formula & space group & theory & remark & result & observed \\
\hline
Tl$_3$Ho & Pm$\bar{3}$m, No. 221 & r2SCAN & 4f levels left out & energy above hull 0.0 meV/atom; states at Fermi level 0.47 per eV per atom; unenhanced Sommerfeld coefficient 4.40 mJ/(mol K²); density 12.37 g/cm³; formation energy with spin-orbit coupling -0.309 eV/atom & - \\
CuRh$_2$Hf$_3$ & P4/mmm, No. 123 & r2SCAN & - & energy above hull 52 meV/atom; cohesive energy 6.28 eV/atom; states at Fermi level 0.68 per eV per atom; unenhanced Sommerfeld coefficient 9.60 mJ/(mol K²); density 13.07 g/cm³; formation energy with spin-orbit coupling -0.643 eV/atom & - \\
Ga$_3$PtPd$_2$Zr$_3$ & P$\bar{6}$, No. 174 & r2SCAN & - & energy above hull 4 meV/atom; cohesive energy 5.28 eV/atom; states at Fermi level 0.40 per eV per atom; unenhanced Sommerfeld coefficient 8.37 mJ/(mol K²); density 9.42 g/cm³; formation energy with spin-orbit coupling -0.899 eV/atom & - \\
Sc3NiSi2 & Pnma & r2SCAN & - & energy above hull 28 meV/atom; cohesive energy 5.14 eV/atom; states at Fermi level 0.52 per eV per atom; unenhanced Sommerfeld coefficient 7.32 mJ/(mol K²); density 3.82 g/cm³ & - \\
Ni$_2$Mn & I4$_1$/amd, No. 141 & r2SCAN & - & energy above hull 40 meV/atom; cohesive energy 4.37 eV/atom; states at Fermi level 0.51 per eV per atom; unenhanced Sommerfeld coefficient 3.63 mJ/(mol K²); density 8.29 g/cm³ & - \\
In$_2$Pt$_2$Pd$_5$ & C2/m, No. 12 & r2SCAN & - & energy above hull 74 meV/atom; cohesive energy 4.44 eV/atom; states at Fermi level 0.47 per eV per atom; unenhanced Sommerfeld coefficient 10.08 mJ/(mol K²); density 13.28 g/cm³; formation energy with spin-orbit coupling -0.359 eV/atom & - \\
GaAu$_2$Pd$_6$ & P4$_2$/mnm, No. 136 & r2SCAN & - & energy above hull 36 meV/atom; cohesive energy 4.05 eV/atom; states at Fermi level 0.42 per eV per atom; unenhanced Sommerfeld coefficient 8.82 mJ/(mol K²); density 13.17 g/cm³; formation energy with spin-orbit coupling -0.249 eV/atom & - \\
Sn$_3$Eu$_5$S$_{12}$ & Pmc2$_1$, No. 26 & r2SCAN & - & energy above hull 0.0 meV/atom; cohesive energy 4.35 eV/atom; states at Fermi level 1.05 per eV per atom; unenhanced Sommerfeld coefficient 49.4 mJ/(mol K²); density 5.40 g/cm³; formation energy with spin-orbit coupling -1.544 eV/atom & density 5.2 g/cm³ (directly measured, not X-ray density) \\
ZnNi$_6$Sb & P$\bar{6}$m2, No. 187 & r2SCAN & - & energy above hull 24 meV/atom; cohesive energy 4.10 eV/atom; states at Fermi level 0.63 per eV per atom; unenhanced Sommerfeld coefficient 11.92 mJ/(mol K²); density 9.49 g/cm³; formation energy with spin-orbit coupling -0.102 eV/atom & - \\
Zn$_3$CuPd$_2$ & P$\bar{3}$m1, No. 164 & r2SCAN & - & energy above hull 23 meV/atom; cohesive energy 3.16 eV/atom; states at Fermi level 0.29 per eV per atom; unenhanced Sommerfeld coefficient 4.08 mJ/(mol K²); density 9.67 g/cm³ & - \\
CuTiZr & P4/mmm, No. 123 & r2SCAN & - & energy above hull 32 meV/atom; cohesive energy 4.85 eV/atom; states at Fermi level 0.52 per eV per atom; unenhanced Sommerfeld coefficient 3.66 mJ/(mol K²); density 6.51 g/cm³ & - \\
Ni5AlTe2 & I4/mmm & r2SCAN+rVV10 & - & energy above hull 0.0 meV/atom; cohesive energy 4.51 eV/atom; states at Fermi level 0.36 per eV per atom; unenhanced Sommerfeld coefficient 6.80 mJ/(mol K²); density 7.44 g/cm³; formation energy with spin-orbit coupling -0.341 eV/atom & - \\